Task: estimate the a learned potential, harmonic, on a structure that the potential relaxed and DFT didn't result for rock-salt lutetium monotelluride (at: X).
Answer: lowest Γ-point optical phonon frequency from a machine-learned potential (negative if imaginary) 154 cm^-1, ML-potential frequency of the top Gamma-point phonon excluding the LO shift 154 cm^-1, phonon ω_min over cell-doubling q (ML potential, < 0 if imaginary) -38 cm^-1, frequency of the most unstable phonon mode with a machine-learned interatomic potential (negative, or 0 if all modes are stable) -38 cm^-1, highest phonon frequency from a machine-learned interatomic potential 161 cm^-1 and machine-learned force field (MLFF) lowest vibrational frequency ω_min at the X point of the Brillouin zone (imaginary values given as negative) -38 cm^-1

Q: What does a learned potential, harmonic, on a structure that the potential relaxed and DFT didn't give for monoclinic Na2BeF4 (disodium tetrafluoroberyllate) (space group No. 15)?
A: The lowest Γ-point optical phonon frequency from a machine-learned potential (negative if imaginary) is 65 cm^-1, the ML-potential frequency of the top Gamma-point phonon excluding the LO shift is 903 cm^-1, the phonon ω_min over cell-doubling q (ML potential, < 0 if imaginary) is 32 cm^-1, the frequency of the most unstable phonon mode with a machine-learned interatomic potential (negative, or 0 if all modes are stable) is 0 cm^-1, the highest phonon frequency from a machine-learned interatomic potential is 941 cm^-1 and the MLIP-predicted mean phonon wavenumber is 329 cm^-1.

Task: estimate the a learned potential, harmonic, on a structure that the potential relaxed and DFT didn't result for tetragonal MgPd2Be (space group No. 123) (element: Pd).
Answer: lowest Γ-point optical phonon frequency from a machine-learned potential (negative if imaginary) 92 cm^-1, ML-potential frequency of the top Gamma-point phonon excluding the LO shift 414 cm^-1, phonon ω_min over cell-doubling q (ML potential, < 0 if imaginary) 64 cm^-1, frequency of the most unstable phonon mode with a machine-learned interatomic potential (negative, or 0 if all modes are stable) 0 cm^-1, highest phonon frequency from a machine-learned interatomic potential 414 cm^-1 and MLIP-predicted mean phonon wavenumber 226 cm^-1

Task: estimate the PET-MAD, harmonic (on a structure that the potential relaxed and DFT didn't) result for trigonal Mo2H3 (space group No. 164).
Answer: lowest Γ-point optical phonon frequency from a machine-learned potential (negative if imaginary) 184 cm^-1, ML-potential frequency of the top Gamma-point phonon excluding the LO shift 1361 cm^-1, phonon ω_min over cell-doubling q (ML potential, < 0 if imaginary) 100 cm^-1, frequency of the most unstable phonon mode with a machine-learned interatomic potential (negative, or 0 if all modes are stable) 0 cm^-1, highest phonon frequency from a machine-learned interatomic potential 1361 cm^-1 and MLIP-predicted mean phonon wavenumber 733 cm^-1